DFT results

| crystal | space group | method | remark | net moment [μB per formula unit] |
|---|---|---|---|---|
| iron monosilicide | P6_3/mmc, hexagonal | DFT (PBE) | another spin order may be lower | 1.52 |
| Ca5Cu2Rh2O12 | P1 | r2SCAN+U | - | 0.00 |
| NaCdZn2F8 | I-4, tetragonal | r2SCAN meta-GGA | - | 1.00 |
| BaSr3Nb2Mo2O12 | R32, rhombohedral | r2SCAN meta-GGA | - | 0.00 |
| TiWSi2O8 | Imm2, orthorhombic | r2SCAN+rVV10 | another spin order may be lower | 2.00 |
| half-Heusler lanthanum platinum bismuthide | - | r2SCAN+rVV10 | - | 0.00 |
| Cs2CdV2O6Cl2 | Cm, monoclinic | r2SCAN meta-GGA | - | 0.00 |
| Cs2LiRhI6 | Fm-3m, cubic | r2SCAN meta-GGA | - | 0.00 |
| Mn3ZnGa2 | P4/mmm, tetragonal | r2SCAN meta-GGA | - | 3.5 |
| CsSc3Th2Se6 | P-3m1, trigonal | r2SCAN meta-GGA | - | 0.00 |
| KBaNb2O6 | P4/mmm, tetragonal | r2SCAN meta-GGA | - | 0.00 |
| VCuAu | P4/nmm, tetragonal | r2SCAN meta-GGA | - | 0.00 |
| KCuS2 | Cmcm, orthorhombic | r2SCAN meta-GGA | - | 0.00 |
| Mn5Pt | Cmmm, orthorhombic | rVV10 | another spin order may be lower | 2.63 |
| Lu3Ni3Pb2 | Cmcm, orthorhombic | r2SCAN+rVV10 | - | 0.00 |
| Co3Ag2Cu | P3m1 | r2SCAN meta-GGA | another spin order may be lower | 5.68 |
| B-tantalum pentoxide | - | HSE06 hybrid DFT | - | 0.00 |
| rhombohedral titanium trifluoride | R-3c, rhombohedral | DFT (PBEsol) | - | 1.0 |
| AgRuF8 | P-1, triclinic | DFT (PBE) | - | 0.00 |
| NaLi2MoF6 | R-3, rhombohedral | PBEsol+SOC | another spin order may be lower | 3.00 |
| Rb2LaIBr4 | R-3m, rhombohedral | HSEsol | - | 0.00 |
| MoMn3 | Cmcm, orthorhombic | optB86b-vdW+SOC | another spin order may be lower | 2.88 |
| K3Al2F9 | P6_3/m, hexagonal | r2SCAN+rVV10 | - | 0.00 |
| NaPu2Cl8 | P-1, triclinic | r2SCAN+U | - | 9.00 |